According to B3LYP, SbF3 [Ama2] has a conventional cell volume (Z = 4) of 295.8 Å³.
According to MS0, wurtzite MgTe [P63mc] has a conventional cell volume of 136.1 Å³ and a number of formula units Z of 2.
According to PBEsol, Rb2NaLaF6 [I4/m, No. 87] has a conventional cell volume (Z = 2) of 370.4 Å³.
At the r2SCAN+U level, FeCrO2(OH)2 [Pm] shows a conventional cell volume (Z = 1) of 64.80 Å³.